Task: estimate the r2SCAN with HSE06 band edges result for Si vacancy in CaMg3SiN4 [I41/a] (remark: further charges may be stable).
Answer: ZPL (h⁺ capture at q = -1) 1.91 eV, relaxation energy E_rel (hole capture, initial charge -1) 0.85 eV, mean phonon energy of the q → q + 1 hole-capture transition with q = -1 60 meV, lower-bound Huang-Rhys factor for capture of a hole by the defect with charge -1 14.3, classical barrier height Eb for nonradiative h⁺ capture at q = -1 0.33 eV and emission maximum assuming radiative hole capture by a center of charge -1 1.06 eV

Q: What does r2SCAN with HSE06 band edges give for a radium antisite on the indium site in Ra2In2O5 [Ima2] (Wyckoff 4b, (x, y, z) = (0.25, 0.56, 0.02)) (remark: further charges may be stable)?
A: The zero-phonon line energy E_ZPL for capture of an electron by the defect with charge 0 is 0.70 eV, the Franck–Condon shift for electron capture at charge 0 is 0.91 eV, the average vibrational quantum for electron capture by a centre of charge 0 is 36 meV, the lower limit of the Huang-Rhys parameter for electron capture at q = 0 is 24.9 and the configuration-coordinate crossing-point barrier for electron capture by the 0 charge state is 0.01 eV.